Simulation summary

| Compound | Symmetry | Theory | Result |
|---|---|---|---|
| tetragonal Rb₅O₂Cl | I4/mcm | r²SCAN+rVV10 shifted to the HSE06 gap | zero-frequency electronic refractive index 1.78; optical permittivity ε_opt 3.17; index of refraction n for 589 nm light 1.88; double refraction at long wavelengths 0.061; 589 nm birefringence 0.072; direct optical absorption onset E_onset at 1 μm⁻¹ 2.52 eV |
| trigonal HfZrPtS₆ | P3m1 | HSE06+D3(BJ) | ΔEf -1.4 eV/atom |
| tetragonal Ta₃V₅O₂₀ | P4 | r²SCAN+U, of the electrons alone, at long wavelengths | birefringence 0.322; optical refractive index 2.278 |
| TlMnZrF7 | Cmcm | r²SCAN+U and HSE06 | optical permittivity ε_opt 2.52; optical refractive index 1.59; birefringence 0.019; reflectivity below the band gap 0.051; electronic polarisability 12.2 Å³ per formula unit; frequency of the highest polar LO mode 590 cm⁻¹ |
| rhombohedral LiTaF₆ | R3̄ | r²SCAN | valence-band separation Ev1 − Ev2 0.00 eV |
| tetragonal CoNi | I4₁/amd | r²SCAN | Co-3d N(EF) per eV per Co atom 0.66; Ni-3d N(EF) per eV per Ni atom 0.68 |
| triclinic C₂₂H₂₆F₆N₆O₈PtS₂ | P1̄ | r²SCAN+rVV10 | Vzz(S) 2.42 ×10²¹ V/m²; electric field gradient asymmetry η at the sulfur nucleus 0.51; magnitude of the S quadrupole coupling constant 4.05 MHz; highest pure quadrupole resonance frequency of sulfur 2.11 MHz |
| tetragonal Sc₂GeO₅ | I4₁/amd | mBJ | calculated VBM–CBM gap 4.2 eV |